Computed values

CaMg2Au2 (I4/mmm) was studied in r²SCAN, where its Im ε_inter at ħω = 3 eV equals 3.9 and its Im ε_inter at ħω = 5 eV equals 4.5. ScHf4N5 (I4/m) was studied in r²SCAN, where its mean vibrational wavenumber of the Sc sublattice equals 270 cm⁻¹, its mean vibrational wavenumber of the Hf sublattice equals 141 cm⁻¹ and its mean vibrational wavenumber of the N sublattice equals 499 cm⁻¹. Within HSE06 + SOC, Ag2InAlTe4 (I-4) is found to have an undoped conductivity σ along lattice vector a divided by scattering time τ at 900 K of 0.0011 ×10¹⁸ per Ω m s and a c-axis electrical conductivity per relaxation time σ/τ of the undoped material at 900 K of 0.0010 ×10¹⁸ per Ω m s. monolayer InSe on TiN(110) was studied in r2SCAN+rVV10 with HSE06 band edges (remark: the sheet didn't stay whole; this method failed a lab check: a barrier's change between two contacts, against spectra), where its φ_Bn equals 0.629 eV and its φ_Bp equals 1.78 eV.